Calculated properties

Hf5Hg4Al [P4/mmm], on the lattice of Hf5Zn4Al; DFT-r2SCAN; density of states within about 0.2 eV of the Fermi level: 0.447 states/eV per atom